DFT results

Within r2SCAN+rVV10, alpha-manganese monoarsenide (space group P63/mmc, #194) is found to have a unit cell volume (4 atoms) of 68.32 Å³ and a volume per atom of 17.08 Å³.

Within r2SCAN+D4, Bi3O2S2Cl (space group I4mm) is found to have a conventional cell volume (Z = 2) of 335.0 Å³.

Within DFT-PBEsol, NiSi2P3 (space group Imm2, #44) is found to have a unit cell volume (12 atoms) of 203.9 Å³.

Within optB88-vdW, TiIrPtNi (space group Pmmm) is found to have a unit-cell volume of 55.83 Å³, a number of atoms in the cell of 4 and a volume per atom of 13.96 Å³.

AgIn2PSe2 (space group I-4m2) was studied in TPSS, where its volume of the unit cell (12 atoms) equals 335.2 Å³.

Within DFT-PBE, Ti2WCr2B5 (space group R-3m, #166) is found to have a conventional cell volume (hexagonal axes, 30 atoms) of 310.2 Å³ and a volume per atom of 10.34 Å³.

tetragonal molybdenum(IV) oxide was studied in DFT-r2SCAN, where its conventional cell volume (6 atoms) equals 68.74 Å³.

spinel cadmium indium oxide (space group Fd-3m, #227) was studied in MACE-MPA-0 (machine-learned potential), where its unit cell volume equals 809.5 Å³ and its number of formula units Z equals 8.

YOs2 (space group Fd-3m, #227) was studied in PBEsol+U, where its unit-cell volume (Z = 8) equals 421.9 Å³.

Within PET-OMat-S (machine-learned potential), Ta4GeSn3 (space group Cm, #8) is found to have a unit-cell volume of 314.3 Å³ and a number of formula units Z of 2.

Within PBE+D3(BJ), TaMoS4 (space group C2/m, #12) is found to have a conventional cell volume (Z = 4) of 431.9 Å³.

Ba7Bi3N2 (space group I4/mmm, #139) was studied in SevenNet-l3i5 (machine-learned potential), where its conventional cell volume equals 921.8 Å³ and its number of atoms in the cell equals 24.

Cu4Ti11S24 (space group R-3) was studied in DFT-r2SCAN, where its unit cell volume (hexagonal axes, Z = 3) equals 2143 Å³.

HfTi2As (space group Cmcm, #63) was studied in DFT-r2SCAN, where its cell volume equals 280.2 Å³ and its number of atoms in the cell equals 16.

SnGe5 (space group C2/m) was studied in SevenNet-0 (machine-learned potential), where its cell volume equals 619.6 Å³, its number of formula units Z equals 4 and its volume per atom equals 25.82 Å³.

Mn3InGaAs4 (space group P-42m) was studied in r2SCAN+rVV10, where its volume of the conventional unit cell (9 atoms) equals 206.0 Å³.

Within DFT-HSE06, Bi5Sb3O16 (space group P-1, #2) is found to have a unit cell volume (24 atoms) of 324.5 Å³.

Within PET-OMAD-S (machine-learned potential), RbN3 (rubidium azide) (space group P4/mmm, #123) is found to have a unit-cell volume (Z = 1) of 76.82 Å³.

Na2Ta2O5F2 (space group P21, #4) was studied in DFT-r2SCAN, where its unit cell volume (44 atoms) equals 557.9 Å³.

Within DFT-r2SCAN, Ca2Ir2Zn3Al (space group Cm, #8) is found to have a unit cell volume of 309.3 Å³, a number of formula units Z of 2 and a volume per atom of 19.33 Å³.

TaV3Al12 (space group P42/mnm, #136) was studied in DFT-r2SCAN, where its volume of the unit cell equals 945.3 Å³ and its number of formula units Z equals 4.

Ta2NbCN2 (space group Amm2, #38) was studied in MACE-MPA-0 (machine-learned potential), where its conventional cell volume (Z = 2) equals 138.8 Å³.

Within SevenNet-l3i5 (machine-learned potential), In5NPSb3 (space group Cm, #8) is found to have a volume of the conventional unit cell (Z = 2) of 587.8 Å³.

rutile stannic oxide (space group P42/mnm, #136) was studied in rigid-ion Morse (force field), where its unit-cell volume (6 atoms) equals 71.81 Å³ and its volume per atom equals 11.97 Å³.